Calculated properties

Formula; Space group; Theory; a* minus b* in the CIE L*a*b* colour space
Ba₂Nb₅O₉; P4/mmm, tetragonal; r2SCAN meta-GGA; -15.2